TlAl2PS6 (I422) by DFT (r2SCAN) → cell volume 1095 Å³, number of atoms in the cell 40
Sc5P3 (P6_3/mcm) by DFT (r2SCAN) → cell volume (16 atoms) 287.5 Å³
MgY2GeO6 (R-3) by PET-OMat-S (machine-learned potential) → cell volume (hexagonal axes) 341.5 Å³, number of formula units Z 3
Cs2InYBr6 (Fm-3m) by PBE+SOC → cell volume (Z = 4) 1718 Å³